First-principles data

Ce4B2C3N (Amm2, no. 38) by r2SCAN+rVV10 => cell volume 294.6 Å³, number of formula units Z 2, volume per atom 14.73 Å³